- hexagonal Ti4AlC3 (space group P63/mmc), Pt at infinite dilution: DFT-r2SCAN solution energy of Pt -0.76 eV, enthalpy of dissolution per Pt atom at saturation 1.37 eV, Pt impurity relaxation volume Ω_rel -1.8 Å^3